compound & symmetry & theory & remark & result \\
\hline
Na2PdPtCuAg & P21/m & r2SCAN & - & net moment per formula unit 0.00 μB \\
L12 Ni$_3$Au & - & LDA & another spin order may be lower & net magnetisation 1.53 μB per formula unit \\
In4AlN5 & I-4 & r2SCAN & - & magnetic moment 0.00 μB/formula unit \\
Pd$_3$Cu$_{13}$ & Amm2 & r2SCAN & - & magnetic moment per formula unit 0.00 μB \\
VSb$_3$Se$_8$ & R$\bar{3}$m & PBEsol+SOC & - & net magnetisation 1.33 μB per formula unit \\
Ni2SiP & Pbcm & r2SCAN & - & total magnetic moment 0.00 μB per formula unit \\
gadolinium dicarbide & I4/mmm & RPBE & in its own antiferromagnetic order & total magnetic moment 0.00 μB per formula unit \\
Co$_2$Cu$_3$Fe$_3$ & Pm & PBEsol & another spin order may be lower & magnetic moment 10.67 μB/formula unit \\